formula & space group & method & result \\
\hline
hexagonal Ho2ScHfB8 & P6/mmm, no. 191 & DFT (r2SCAN) & shear modulus 197 GPa; Young's modulus 443 GPa \\
orthorhombic CaZnGa & Pnma, no. 62 & DFT (r2SCAN) & shear modulus 40.1 GPa; Young's modulus 96.9 GPa; Poisson ratio 0.21; density 4.69 g/cm³; hydrostatic bulk modulus 54.8 GPa; universal anisotropy index 0.28 \\